With HSE06, we obtain for NiSnO₃ [#148] a calculated E_g^dir of 3.44 eV and a calculated E_g (with SOC) of 3.42 eV.
With r2SCAN, we obtain for Ti₂HfNi [#123] a formation energy of -0.2 eV/atom.